Simulation summary

[DFT (r2SCAN)] Ag6AuIn (space group #123): Ag 4d orbital occupancy per atom = 9.8, normalized first moment of the occupied Ag 4d projected density of states about E_F = -4.93 eV, Au 5d orbital occupancy per atom = 9.8, normalized first moment of the occupied Au 5d projected density of states about E_F = -4.31 eV, In 5s orbital occupancy per atom = 1.4, normalized first moment of the occupied In 5s projected density of states about E_F = -5.94 eV
[r2SCAN+rVV10] STeY2 (space group #160): Y 4d orbital occupancy per atom = 2.2, Te 5s orbital occupancy per atom = 1.6, normalized first moment of the occupied Te 5s projected density of states about E_F = -12.59 eV, Te 5p orbital occupancy per atom = 4.5, normalized first moment of the occupied Te 5p projected density of states about E_F = -4.16 eV, S 3p orbital occupancy per atom = 4.6
[DFT (r2SCAN)] Ag8SnZn2 (space group #10): Sn 5p orbital occupancy per atom = 3.3, normalized first moment of the occupied Sn 5p projected density of states about E_F = -3.03 eV
[DFT (r2SCAN)] AgCa2N (space group #160): Ag 4d orbital occupancy per atom = 9.9, normalized first moment of the occupied Ag 4d projected density of states about E_F = -4.71 eV, N 2p orbital occupancy per atom = 4.8, normalized first moment of the occupied N 2p projected density of states about E_F = -1.75 eV
[DFT (r2SCAN)] Pd6PtRh (space group #123): Rh 4d orbital occupancy per atom = 8.1, normalized first moment of the occupied Rh 4d projected density of states about E_F = -2.45 eV, Pd 4d orbital occupancy per atom = 9.2, normalized first moment of the occupied Pd 4d projected density of states about E_F = -2.77 eV, Pt 5d orbital occupancy per atom = 9.0, normalized first moment of the occupied Pt 5d projected density of states about E_F = -2.83 eV
[DFT (r2SCAN)] Ir3RhSi4Zr2 (space group #115): Si 3p orbital occupancy per atom = 2.8, normalized first moment of the occupied Si 3p projected density of states about E_F = -4.52 eV
[DFT (r2SCAN)] FeMo2V3 (space group #123): V 3d orbital occupancy per atom = 3.9, normalized first moment of the occupied V 3d projected density of states about E_F = -1.90 eV, Mo 4d orbital occupancy per atom = 5.4, normalized first moment of the occupied Mo 4d projected density of states about E_F = -2.33 eV, Fe 3d orbital occupancy per atom = 6.7, normalized first moment of the occupied Fe 3d projected density of states about E_F = -2.87 eV
[r2SCAN+rVV10] Ba4AuBi2As2 (space group C2/m): Bi 6p orbital occupancy per atom = 4.1, normalized first moment of the occupied Bi 6p projected density of states about E_F = -2.20 eV, As 4s orbital occupancy per atom = 1.8, normalized first moment of the occupied As 4s projected density of states about E_F = -10.38 eV, As 4p orbital occupancy per atom = 4.7, normalized first moment of the occupied As 4p projected density of states about E_F = -2.03 eV